Computed values

* Cu2InMnSe4 (space group I-42m): hybrid DFT (HSE06) net moment per formula unit 4.0 μB
* VRhIr$_{2}$Pt$_{2}$ (space group C2/m): DFT (r2SCAN) magnetic moment per formula unit 0.00 μB